Calculated properties

crystal  symmetry  system  theory  result  lab value
Ba4Ti3O10  Fmm2  -  r²SCAN  vibrational contribution to the free energy at 50 K 56 meV/atom; vibrational contribution to the free energy at 100 K 54 meV/atom; vibrational contribution to the free energy at 200 K 43 meV/atom; vibrational contribution to the free energy at 298 K 24 meV/atom; vibrational contribution to the free energy at 600 K -74 meV/atom; vibrational contribution to the free energy at 1000 K -259 meV/atom  -
Sr3Ni2In3  Cmcm  -  r²SCAN  electron occupation of the 3d subshell per nickel atom 9.0; centroid of the occupied Ni 3d PDOS (E_F = 0) -1.37 eV; electron occupation of the 5s subshell per indium atom 1.5; centroid of the occupied In 5s PDOS (E_F = 0) -5.40 eV; electron occupation of the 5p subshell per indium atom 2.7; centroid of the occupied In 5p PDOS (E_F = 0) -1.79 eV  -
C9H11Cl2NO2  C2/m  -  HSE  calculated E_g^dir 6.17 eV; calculated band gap with SOC 6.15 eV  -
Sc6Cu2O  P21/c  -  r²SCAN  shear modulus G 49.4 GPa; Young's modulus 125 GPa; negative ratio of transverse to axial strain 0.26; crystal density 4.19 g/cm³; incompressibility K 86.9 GPa; universal anisotropic index 0.19  -
CsCrNpS4  P-1  -  HSE  calculated E_gap 1.08 eV  -
BeS  P-3m1  -  B1WC  calculated E_gap 4.62 eV  BeS (F-43m): band gap = 5.5 eV
RhAgCdSi  F-43m  -  r²SCAN  E_form 0.04 eV atom⁻¹  -
PtGaS  P21  -  r²SCAN  46 component of the elastic stiffness tensor in Voigt notation -12.6 GPa  -
CaCuRhO4  Imma  (011) surface, ending in half a plane of O over O and Cu2Rh  r²SCAN  work function 5.22 eV  -
Hf3Zr3VBi2  P31m  Ti dopant on a Zr site (Ti_{Zr}), 1-in-9 replacement  PET-MAD-S 1.6 (machine-learned potential)  energy of substitution 0.65 eV  -
Y2Zr8O19  P-4m2  -  r²SCAN  E_form -3.68 eV atom⁻¹  -
Sc6TeSe2S3  C2/m  -  r²SCAN  EFG V_zz (Te) 4.83 ×10²¹ V/m²; (V_xx − V_yy)/V_zz at the Te site 0.33; EFG V_zz (Se) 3.88 ×10²¹ V/m²; (V_xx − V_yy)/V_zz at the Se site 0.20  -